Calculations on tetragonal intermetallic Co$_{2}$Pd$_{5}$Sn (No. 123) with PBE yield a magnetic moment of 0.00 μB/formula unit.
Calculations on CsCa2Nb3O10 (P21/c) with r2SCAN yield a magnetic moment of 0.00 μB per formula unit.
With r2SCAN, we obtain for trigonal Sr$_{3}$Ru$_{2}$Sb$_{4}$O$_{18}$ (No. 162) a net moment of 0.00 μB/formula unit.
Calculations on tetragonal Mg$_{2}$GeSiP$_{4}$ (No. 82) with r2SCAN yield a net magnetic moment of 0.00 μB/formula unit.
Calculations on monoclinic SrPb$_{2}$PuO$_{6}$ (strontium lead plutonium oxide) (No. 12) with r2SCAN yield a total spin moment of 2.0 μB/formula unit.
Calculations on rhombohedral Ca$_{3}$NiMnO$_{6}$ (calcium nickel manganese oxide) (No. 167) with mTASK (remark: not the ground state) yield a magnetic moment of 5.00 μB/formula unit.
With PBEsol, we obtain for hexagonal intermetallic La$_{3}$Co$_{3}$Bi (No. 176) (remark: doubtful; another spin order may be lower) a magnetic moment per formula unit of 2.03 μB.
Calculations on rhombohedral MnPtF$_{6}$ (manganese platinum fluoride) (No. 148) with r2SCAN+rVV10 (remark: not the ground state) yield a magnetic moment of 5.00 μB per formula unit.
Calculations on Ni3Pt4In (Pmmm) with PBEsol (remark: another spin order may be lower) yield a magnetic moment of 2.74 μB/formula unit.
With r2SCAN+U, we obtain for monoclinic Ca$_{2}$Fe(BO$_{3}$)$_{2}$ (No. 12) a total spin moment of 0.00 μB per formula unit.
Calculations on tetragonal LiMg$_{11}$Zn$_{4}$Te$_{16}$ (lithium magnesium zinc telluride) (No. 121) with r2SCAN yield a net magnetic moment of 0.00 μB per formula unit.
Calculations on tetragonal AgIn$_{3}$As$_{2}$Te$_{2}$ (No. 115) with r2SCAN+rVV10 yield a total spin moment per formula unit of 0.00 μB.